YTiInGa [F-43m, cubic], using the YScInGa cell parameters / r²SCAN / mean distance to the nearest neighbour: 3.089 Å / mean distance from the Ti site to its 8 nearest neighbours: 3.089 Å
BaLa2SnO6 [R3], on the lattice of SrLa2SnO6 / HSE / mean distance to the nearest neighbour: 2.163 Å / mean distance from the Ba site to its 6 nearest neighbours: 2.609 Å
La3Tl3S3TeSe2 [Cm, monoclinic], +3.6% [100]/[010] shear strain / r²SCAN / mean distance to the nearest neighbour: 3.026 Å / shortest distance from S to its first shell of neighbours: 2.855 Å / longest distance from S to its first shell of neighbours: 2.913 Å
Sc3CoAg2 [P4/mmm, tetragonal], using the Sc3CoCu2 cell parameters / GGA-PBEsol / mean distance to the nearest neighbour: 2.718 Å / mean distance from the Ag site to its 8 nearest neighbours: 2.805 Å
VCo2 [Immm, orthorhombic], using the WCo2 cell parameters / GGA-PBEsol / mean distance to the nearest neighbour: 2.527 Å / mean distance from the V site to its 12 nearest neighbours: 2.564 Å
CaLi2 [Fd-3m], on the lattice of CaAl2 / r²SCAN / mean distance to the nearest neighbour: 2.983 Å / mean distance from the Li site to its 6 nearest neighbours: 2.821 Å
SrF2 [P-62m], on the lattice of BaF2 / r²SCAN / mean distance to the nearest neighbour: 2.629 Å / mean distance from the Sr site to its 9 nearest neighbours: 2.742 Å
In5GaS8 [I-4], +2% uniaxial strain along [110], other dimensions held / r²SCAN / mean distance to the nearest neighbour: 2.469 Å / shortest distance from Ga to its first shell of neighbours: 2.322 Å / longest distance from Ga to its first shell of neighbours: 2.323 Å
KGa2F7 [Cmmm, orthorhombic], using the KSc2F7 cell parameters / r²SCAN / mean distance to the nearest neighbour: 2.116 Å / mean distance from the Ga site to its 7 nearest neighbours: 2.056 Å
InGa5B2P8 [R3m, rhombohedral], using the InGa5B2As8 cell parameters / r²SCAN / mean distance to the nearest neighbour: 2.309 Å / mean distance from the P site to its first shell of neighbours: 2.395 Å
Ag2CuPS4 [I-4, tetragonal], (100) facet, 13.8 Å thick / r²SCAN / mean distance to the nearest neighbour: 2.184 Å / distance between the film's outermost nuclei: 14.42 Å / shortest distance between two atoms: 1.996 Å
HfCo3 [Pm-3m, cubic], using the HfIr3 cell parameters / r²SCAN / mean distance to the nearest neighbour: 2.787 Å / mean distance from the Co site to its 12 nearest neighbours: 2.787 Å
YRu2Cu2C [P4/mmm, tetragonal], using the YRu2Zn2C cell parameters / r²SCAN / mean distance to the nearest neighbour: 2.251 Å / mean distance from the Cu site to its 5 nearest neighbours: 2.508 Å
Ni3AgSn3 [Cm], (010) surface, 10.2 Å film / r²SCAN / mean distance to the nearest neighbour: 2.544 Å / distance between the film's outermost nuclei: 8.338 Å / shortest distance between two atoms: 2.488 Å
TaMoN2 [P-6m2, hexagonal], (11-20) facet, 7.2 Å thick / r²SCAN / mean distance to the nearest neighbour: 2.115 Å / distance between the film's outermost nuclei: 5.605 Å / shortest distance between two atoms: 2.056 Å
B1 InN, +6.75% [110]/[001] shear strain / HSE / mean distance to the nearest neighbour: 2.320 Å / shortest distance from N to its first shell of neighbours: 2.320 Å / longest distance from N to its first shell of neighbours: 2.321 Å
ZrTi2SSe5 [P3m1], on the lattice of ZrSn2SSe5 / r2SCAN+rVV10 / mean distance to the nearest neighbour: 2.616 Å / mean distance from the Ti site to its 6 nearest neighbours: 2.612 Å
Cu2GeCl6 [R-3, rhombohedral], using the Cu2SnCl6 cell parameters / HSE06+D3 / mean distance to the nearest neighbour: 2.273 Å / mean distance from the Ge site to its 6 nearest neighbours: 2.323 Å
MgRu2Al3 [P4/mmm, tetragonal], (110) facet, 8.7 Å thick / r²SCAN / mean distance to the nearest neighbour: 2.575 Å / distance between the film's outermost nuclei: 7.166 Å / shortest distance between two atoms: 2.462 Å
Au2In, slab cut parallel to the (101) plane, ca. 9 Å thick, outermost indium exchanged for copper / GGA-PBEsol / mean distance to the nearest neighbour: 2.750 Å / height between the outermost atoms: 5.830 Å / distance from a replaced site to the nearest atom of the rest of the film: 2.735 Å
Ir2Ni [I4/mmm, tetragonal], (110) facet, 9.5 Å thick / r²SCAN / mean distance to the nearest neighbour: 2.533 Å / distance between the film's outermost nuclei: 7.465 Å / shortest distance between two atoms: 2.514 Å
MgCdZn2S4 [R3m], -3.6% uniaxial strain along [11-20], other dimensions held / r²SCAN / mean distance to the nearest neighbour: 2.349 Å / shortest distance from Cd to its first shell of neighbours: 2.468 Å / longest distance from Cd to its first shell of neighbours: 2.508 Å
PtO2 [P-3m1, trigonal], using the NiO2 cell parameters / HSE06+D3 / mean distance to the nearest neighbour: 1.969 Å / mean distance from the Pt site to its 6 nearest neighbours: 1.969 Å
Ba2Ni2SnSbGe4 [Amm2, orthorhombic], using the Ba2Pt2SnSbGe4 cell parameters / r²SCAN / mean distance to the nearest neighbour: 2.744 Å / mean distance from the Ni site to its 5 nearest neighbours: 2.552 Å
BaSbAs [P21/m, monoclinic], (010) facet, 6.4 Å thick / r²SCAN / mean distance to the nearest neighbour: 2.911 Å / distance between the film's outermost nuclei: 4.739 Å / shortest distance between two atoms: 2.396 Å
In3GaSe3S [R3m, rhombohedral], +4.5% [1-100]/[0001] shear strain / r2SCAN+D3(BJ) / mean distance to the nearest neighbour: 2.567 Å / shortest distance from Ga to its first shell of neighbours: 2.509 Å / longest distance from Ga to its first shell of neighbours: 2.612 Å
LaZnAlGaPb [P4mm, tetragonal], using the LaZnAlGaGe cell parameters / r²SCAN / mean distance to the nearest neighbour: 2.617 Å / mean distance from the Pb site to its 5 nearest neighbours: 2.705 Å
Mn3FeCo12 [Im-3m, cubic], using the Mn3FeIr12 cell parameters / GGA-PBEsol / mean distance to the nearest neighbour: 2.639 Å / mean distance from the Co site to its 12 nearest neighbours: 2.668 Å
MgPd2Ag6 [C2/m, monoclinic], (100) facet, 11.5 Å thick / r²SCAN / mean distance to the nearest neighbour: 2.803 Å / distance between the film's outermost nuclei: 10.75 Å / shortest distance between two atoms: 2.773 Å
CoNiInSb [P21, monoclinic], (001) facet, 15.3 Å thick / r²SCAN / mean distance to the nearest neighbour: 2.506 Å / distance between the film's outermost nuclei: 14.95 Å / shortest distance between two atoms: 2.437 Å
BaAgCuSb2 [P4/nmm, tetragonal], (100) facet, 7.1 Å thick / r²SCAN / mean distance to the nearest neighbour: 2.848 Å / distance between the film's outermost nuclei: 5.139 Å / shortest distance between two atoms: 2.618 Å
HgSn4SeTe4 [I4mm], on the lattice of PbSn4SeTe4 / r²SCAN / mean distance to the nearest neighbour: 3.004 Å / mean distance from the Hg site to its 6 nearest neighbours: 3.215 Å